Calculated properties

When electrons in ScNbO4 (C2/m) is calculated with r²SCAN with spin–orbit coupling, the thermoelectric power (TEP) at 300 K with doping of 1e+18 per cubic centimetre is -515 uV/K, the thermoelectric power (TEP) at 300 K with doping of 1e+19 per cubic centimetre is -319 uV/K, the thermoelectric power (TEP) at 300 K with doping of 1e+20 per cubic centimetre is -140 uV/K and the thermoelectric power (TEP) at 300 K with doping of 1e+21 per cubic centimetre is -42 uV/K.

We ran r²SCAN on CaNi2Al4 (Pnma) and found that its R(450 nm) is 47 %, its R(550 nm) is 48 %, its R(633 nm) is 62 % and its R(650 nm) is 65 %.

When K6BaI8 (Fm-3m) is calculated with r²SCAN+rVV10, the Vzz at the K nucleus is 0.039 ×10²¹ V/m², the EFG asymmetry parameter η at the K site is 0.24, the magnitude of e²qQ/h at the K site is 0.057 MHz, the highest NQR transition frequency for K is 0.029 MHz and the Vzz at the Ba nucleus is 0.00 ×10²¹ V/m².

When Zr4NbC4 (I4/m) is calculated with r²SCAN, the R(450 nm) is 40 %, the R(550 nm) is 43 %, the R(633 nm) is 48 % and the R(650 nm) is 48 %.

When tetragonal sodium thioantimonate is calculated with r²SCAN shifted to the HSE06 gap, the static refractive index n(0) is 2.13, the ε_inf is 4.56, the real part of the complex refractive index at 589 nm is 2.24, the static electronic birefringence is 0.019, the optical anisotropy Δn (589 nm) is 0.023 and the Abbe number (νd) is 14.

We ran PBEsol on the (110) facet of NbV2In (Fm-3m) and found that its surface energy is 2.19 J/m2.

When La5PtAu2 (Pbam) is calculated with r²SCAN, the DOS at EF is 1.17 per eV per atom.

We ran r²SCAN on BaAg5 (P6/mmm) and found that its bulk modulus B0 is 62 GPa.

When ordered Ga0.25Al0.75As (P-43m) is calculated with r²SCAN, the calculated direct band gap is 1.70 eV. In experiments on Ga0.25Al0.75As (alloy, F-43m), the smallest direct gap is 2.42 eV (300 K, Schottky barrier photoresponse).

We ran PBEsol with spin–orbit coupling on La3Te2S (P-3m1) and found that its bulk resistivity at room temperature is 35.0 μΩ-cm.

We ran r²SCANh on Sc2GeTe4 (C2/m) and found that its calculated direct band gap is 1.35 eV, its calculated band gap with SOC is 0.76 eV, its density is 5.33 g/cm³ and its ΔE vs. competing phases is 56 meV/atom.

We ran r²SCAN+rVV10 on ordered Rb2Te0.5Se0.5 (P4/mmm) and found that its mean Bader atomic volume of rubidium is 32.5 Å3, its mean Bader atomic volume of tellurium is 67.6 Å3 and its mean Bader atomic volume of selenium is 55.6 Å3.

When niobium diarsenide (C2/m) is calculated with LAK (remark: doubtful: it includes the strain energy of another functional's geometry), the formation energy from the elements is -0.51 eV per atom.

When a substitutional sulfur impurity at the phosphorus site in monoclinic germanium phosphide (C2/m) (site multiplicity 4, Wyckoff letter i, coordinates 0.04, 0, 0.33) is calculated with r²SCAN+rVV10 with HSE06 band edges (remark: further charges may be stable), the E_ZPL (hole capture, initial charge -1) is 0.70 eV, the Franck–Condon shift for hole capture at charge -1 is 0.32 eV, the mean phonon energy Eph for capture of a hole by the -1 charge state is 24 meV, the lower bound to the Huang-Rhys S factor for hole capture at a centre in charge state -1 is 13.5, the classical barrier for nonradiative hole capture in charge state -1 is 0.11 eV and the luminescence band maximum for radiative capture of a hole by the defect with charge -1 is 0.38 eV.

We ran r²SCAN+U+rVV10 on MnMoTeO6 (P21212) and found that its first-neighbor distance r(Mo–O) is 1.71 Å, its first-neighbor distance r(Te–O) is 1.90 Å and its first-neighbor distance r(Mn–O) is 2.12 Å.

We ran r²SCAN on TlSc3(BO3)4 (R32) (evaluated at temperature T = 300 K) and found that its a-axis lattice thermal conductivity is 3.0 W/(m·K), its lattice thermal conductivity along the b axis is 3.0 W/(m·K) and its lattice thermal conductivity along [001] is 3.6 W/(m·K).